Q: What does r2SCAN give for Na3Ce3TiS8 (sodium cerium titanium sulfide) (#166)?
A: The magnetisation μ_0M is 0.093 T and the spin polarization at the Fermi level is 99 %.

Q: What does r2SCAN give for Pa3UO8 (R-3m)?
A: The magnetisation μ_0M is 0.36 T and the spin polarization at the Fermi level is 92 %.

Q: What does r2SCAN give for the Ba-Pd-In compound Ba12Pd5In (#71)?
A: The magnetisation μ_0M is 0.024 T and the spin polarization at the Fermi level is 5 %.

Q: What does r2SCAN give for CoPd5Pt6 (Immm)?
A: The magnetisation μ_0M is 0.37 T and the spin polarization at the Fermi level is -33 %.